Calculated properties

- trigonal Rb2In4O7 (P-31m): r2SCAN density 6.05 g/cm³, energy above competing phases 13 meV/atom, cohesive energy 4.15 eV/atom; vs expt.: density = 6.13 g/cm³ (calculated from X-ray cell)